Calculated properties

| compound | functional | unit cell volume (4 atoms) [Å³] |
|---|---|---|
| L12 Al3Zr | HSE06 | 68.16 |